First-principles data

| Formula | Space group | Case | Method | Result |
|---|---|---|---|---|
| monoclinic HfO2 | P21/c | In on Hf's site next to Nb on Hf's site | HSE06 | E_bind for Fermi energy at mid-gap (positive if bound) 0.33 eV; E_bind for Fermi energy at the conduction band edge (positive if bound) -0.22 eV; E_bind for neutral pair from neutral constituents (positive if bound) 3.51 eV |
| bixbyite In2O3 | Ia-3 | Ga on In's site next to interstitial H | PBE0 | E_bind for (Ga_In-Hᵢ)¹⁺ from Ga_In⁰ + Hᵢ¹⁺ (positive if bound) 0.24 eV |